First-principles data

At the r2SCAN level, TiBiTeO6 [P-31c] shows a net spin moment of 0.00 μB/atom. According to r2SCAN+rVV10, Bi2PdNd [P4/nmm] (remark: 4f moments left out) has a net spin moment of 0.00 μB/atom. At the r2SCAN level, Ir3Co [P63/mmc] shows a net spin moment of 0.85 μB/atom. According to r2SCAN+U, ULuF6 [Fm-3m] has a net spin moment of 0.38 μB/atom. At the rev-vdW-DF2 level, LaN2 [C2/c] shows a net spin moment of 0.00 μB/atom. At the r2SCAN level, V2Nb4C3S3 [C2/c] shows a net spin moment of 0.00 μB/atom. According to r2SCAN+U, Cr2Ca3O7 [I4/mmm] has a net spin moment of 0.00 μB/atom. According to r2SCAN, Pt6NiBa2P [R-3m] has a net spin moment of 0.10 μB/atom.